DFT results

## NaAg3O2 (Ibam)
r2SCAN results
r²SCAN minimum phonon wavenumber (q = 0 optical modes and cell-doubling modes): 23 1/cm

## BaSr2TeO6 (#148)
r2SCAN results
m_n* parallel to the (001) plane: 0.46 m_e
m_e*[001]: 0.48 m_e

## Sr17Ge6N14 (#2)
r2SCAN results
energy above the ground-state hull: 14 meV atom⁻¹
cohesive energy E_c: 4.04 eV/atom
D_calc: 4.56 g/cc

## K3AgCo2F9 (#12)
r2SCAN+U shifted to the HSE06 gap results
calculated absorption onset energy minus bandgap: 0.09 eV
direct absorption onset at α = 10 μm⁻¹: 1.69 eV
direct contribution to the absorption coefficient at 589 nm: 16 per μm
ideal solar cell efficiency for a 0.5 μm thick absorber with direct absorption only: 27.5 %